Simulation summary

[DFT-r2SCAN] La2FeGa6 (space group Fm-3m): volume of the conventional unit cell (Z = 4) = 721.4 Å³
[DFT (LDA)] TiSi2-type titanium digermanide: volume of the conventional unit cell (Z = 8) = 363.4 Å³
[SevenNet-l3i5 (machine-learned potential)] Mg3Zn2Te5 (space group I-4m2): cell volume V = 651.7 Å³, number of atoms in the cell = 20, volume per atom = 32.58 Å³
[DFT-r2SCAN] Pd3CuAl2 (space group P4/mmm): unit cell volume = 82.86 Å³, number of atoms in the cell = 6